Computed values

Calculations on LaRhBi2 (space group P4/nmm) with r²SCAN+rVV10 yield a states at the Fermi level per eV per atom of its element (La 5d) of 0.54, a states at the Fermi level per eV per atom of its element (La 4f) of 0.091, a states at the Fermi level per eV per atom of its element (Rh 4d) of 0.77, a states at the Fermi level per eV per atom of its element (Bi 6s) of 0.023 and a states at the Fermi level per eV per atom of its element (Bi 6p) of 0.37. Calculations on Cs2GeCl2Br2 (space group I4/mmm) with DFT (r2SCAN) (remark: doubtful: two programs disagree under PBEsol) yield a mean electronic relative permittivity of 3.873 and a long-wavelength refractive index (mean over directions) of 1.968. Calculations on the TaC(100)–ML SnS2 interface with r²SCAN+rVV10 with HSE06 band edges (remark: the sheet didn't stay whole; this method failed a lab check: a barrier's change between two contacts, against spectra) yield an electron barrier of 0.061 eV and a hole barrier of 2.402 eV. Calculations on Ti2CO (space group I41/amd) with DFT-PBEsol yield a volume of 9.7 Å³/atom. With DFT (r2SCAN), we obtain for TaNiP (space group Pnma) a field gradient Vzz (Ta) of 6.83 ×10²¹ V/m², a field gradient's asymmetry (Ta) of 0.42, a quadrupole coupling size (Ta) of 524 MHz, a highest NQR line (Ta) of 110 MHz, a field gradient Vzz (Ni) of 1.66 ×10²¹ V/m² and a field gradient's asymmetry (Ni) of 0.45. Calculations on La2InGa3Al4 (space group Amm2) (uniaxial strain ε = -1.6% along [001]) with DFT-PBEsol yield a density of states within about 0.2 eV of the Fermi level of 0.524 states/eV per atom, an energy relative to the unstrained cell of 0.944 meV/atom and a uniaxial stress, positive in tension of -1.060 GPa. Calculations on wurtzite ZnS (space group P63mc) (+1.2% uniaxial strain along [11-20]) with DFT (r2SCAN) yield an energy relative to the unstrained cell of 0.743 meV/atom and a uniaxial stress, positive in tension of 1.110 GPa. With DFT (r2SCAN), we obtain for ZnB4O7 (space group Cmcm) an elastic constant (C11) of 465 GPa, an elastic constant (C12) of 167 GPa, an elastic constant (C13) of 134 GPa, an elastic constant (C22) of 378 GPa, an elastic constant (C23) of 121 GPa and an elastic constant (C33) of 462 GPa. With DFT (r2SCAN), we obtain for PtCu2Zn8 (space group Imm2) a field gradient Vzz (Cu) of 1.49 ×10²¹ V/m², a field gradient's asymmetry (Cu) of 0.91, a quadrupole coupling size (Cu) of 7.91 MHz and a highest NQR line (Cu) of 4.47 MHz. Calculations on the Rh5Pt2(1 1 2) surface (space group C2/m) with DFT (r2SCAN) yield a work function of 5.33 eV. With DFT (r2SCAN), we obtain for SrCa(CO3)2 (space group Pmc21) a mean Bader basin volume (Sr) of 16.0 Å³, a mean Bader basin volume (Ca) of 11.9 Å³, a mean Bader basin volume (C) of 3.4 Å³ and a mean Bader basin volume (O) of 14.7 Å³. With strained cells' levels (r²SCAN, without spin-orbit coupling), we obtain for Cd2AsP (space group P21/c) (temperature: 900, bands: hse06, carriers: electrons, doping: 19) an electrons' deformation potential of 2.8 eV. With DFT (r2SCAN), we obtain for HfAuZn2 (space group F-43m) a states at Fermi level with spin-orbit coupling of 0.30 per eV per atom. With DFT (r2SCAN), we obtain for Pd8SnTe2 (space group Cm) an electrons per atom (filled shells, Pd 4d) of 9.4, a band centre from the Fermi level (filled shells, Pd 4d) of -2.89 eV, an electrons per atom (filled shells, Sn 5s) of 1.4, a band centre from the Fermi level (filled shells, Sn 5s) of -8.16 eV, an electrons per atom (filled shells, Sn 5p) of 2.5 and a band centre from the Fermi level (filled shells, Sn 5p) of -3.83 eV. With r²SCAN+U+rVV10, we obtain for TlMoBr6 (space group P-1) a distance to the next valence band of its spin of 0.00 eV. With r²SCAN+U, we obtain for YCu2F6 (space group C2/m) a states at the Fermi level of 0.42 per eV per atom. With hybrid DFT (HSE06), we obtain for V2O3(OH)2 (space group C2/m) an electronic permittivity of 4.96, a refractive index of 2.23, a birefringence of 0.624, a reflectance below the gap of 0.145 and an electronic polarisability of 11.6 Å³ per formula unit. Calculations on BaAs2P (space group C2/m) with DFT (r2SCAN) yield an electron effective mass of 0.42 m_e. Calculations on SrCuN (space group Pnma) with DFT (r2SCAN) yield a static dielectric constant of 15.6. Calculations on electron carriers in chlorspodiosite (Ca2(PO4)Cl) with r²SCAN+SOC yield a Seebeck coefficient at 300 K (doping 1e+18 per cm³) of -418 μV/K, a Seebeck coefficient at 300 K (doping 1e+19 per cm³) of -226 μV/K, a Seebeck coefficient at 300 K (doping 1e+20 per cm³) of -77 μV/K and a Seebeck coefficient at 300 K (doping 1e+21 per cm³) of -23 μV/K. Calculations on CsTl2GaF6 (space group R-3m) with DFT (r2SCAN) yield an energy above hull of 13 meV/atom, a cohesive energy of 3.89 eV/atom, a density of 5.77 g/cm³ and a formation energy with spin-orbit coupling of -2.553 eV/atom. Calculations on TiMoTe3F (space group P3m1) with r²SCAN+rVV10 yield a magnetic moment of 0.17 μB/atom. With DFT (r2SCAN), we obtain for RuPdAl2 (space group P4/mmm) a field gradient Vzz (Ru) of 4.37 ×10²¹ V/m², a field gradient's asymmetry (Ru) of 0.00, a quadrupole coupling size (Ru) of 48.6 MHz, a highest NQR line (Ru) of 14.6 MHz, a field gradient Vzz (Pd) of -6.57 ×10²¹ V/m² and a field gradient's asymmetry (Pd) of 0.00. With derived from AMSET without the carriers' screening of phonons (r²SCAN's bands fitted to HSE06's, with spin-orbit coupling), and from the phonons' Boltzmann equation (r²SCAN), we obtain for CuZn2Au3Si2Te8 (space group P-4) (temperature: 600, bands: hse06, carriers: holes, doping: 19) a peak figure of merit with holes at 600 K for the lattice scaled from 300 K of 2.69. With r²SCAN+rVV10 with HSE06 band edges, we obtain for Fm-3m Pt(110) on F-43m AlP(110) (remark: this method failed a lab check: a barrier's change between two metals on one substrate) an electron barrier of 0.840 eV and a hole barrier of 1.43 eV. Calculations on MnRhTiSe4 (space group Cm) (T/K = 600) with DFT (r2SCAN) (remark: metallic, and in good metals electrons carry most of the heat; the lattice part leaves out scattering by electrons, so may be too high) yield a lattice thermal conductivity within one 100 nm grain (a) of 0.62 W/(m K), a lattice thermal conductivity within one 100 nm grain (b) of 1.1 W/(m K) and a lattice thermal conductivity within one 100 nm grain (c) of 0.68 W/(m K). With r²SCAN+rVV10, we obtain for K2BaSrI6 (space group R3) a mean Bader basin volume (K) of 23.1 Å³, a mean Bader basin volume (Ba) of 29.8 Å³, a mean Bader basin volume (Sr) of 20.8 Å³ and a mean Bader basin volume (I) of 60.7 Å³. With DFT (r2SCAN), we obtain for the (001) surface of Cu3GeSe4 (space group I-42m) a work function of 5.51 eV. Calculations on monolayer WS2 on Ru(11-20) with r²SCAN+rVV10 with HSE06 band edges (remark: this method failed a lab check: a barrier's change between two contacts, against spectra) yield an electron barrier of 0.895 eV and a hole barrier of 1.172 eV. Calculations on KCrS2 (space group R-3m) (T/K = 300) with DFT (r2SCAN) yield a median speed (heat carriers along the worst direction) of 1.9 km/s and a median lifetime (heat carriers along the worst direction) of 9.5 ps. With r²SCAN with HSE06 band edges, we obtain for Si substituting for P in Ag3P11 (space group Cm) (4b (0.33 0.28 0.27), allowed μi giving the lowest defect E_form) a formation energy with Fermi level in mid gap of 0.49 eV. Calculations on orthorhombic Y2W3O12 (space group Pbcn) with hybrid DFT (HSE06) yield an electronic permittivity of 2.56, a refractive index of 1.60, a birefringence of 0.018, a reflectance below the gap of 0.053 and an electronic polarisability of 29.3 Å³ per formula unit.